{"formula": "sanguite (potassium trichloridocuprate(II))", "sg": "#14", "xc": "r2SCAN", "bulk over shear modulus": 1.78, "longitudinal sound speed [km/s]": 3.28, "transverse sound speed [km/s]": 1.86, "mean sound speed [km/s]": 2.07, "Debye temperature [K]": 213, "minimum lattice thermal conductivity [W/(m K)]": 0.47}
{"formula": "(311) cubic MoMn surface", "sg": "#227", "xc": "r2SCAN", "work function [eV]": 4.02}
{"formula": "MgO", "sg": "Fm-3m", "case": "Ga on Mg's site next to a vacancy of O", "xc": "HSE06", "transition level above valence band (+3/+2) [eV]": 2.11, "transition level below conduction band (+3/+2) [eV]": 4.43, "transition level above valence band (+2/+1) [eV]": 2.70, "transition level below conduction band (+2/+1) [eV]": 3.84, "transition level above valence band (+1/0) [eV]": 5.52, "transition level below conduction band (+1/0) [eV]": 1.02}
{"formula": "tetragonal Ta4NiGe", "sg": "#97", "xc": "r2SCAN", "mean interband ε2 from 800 to 2500 nm": 46}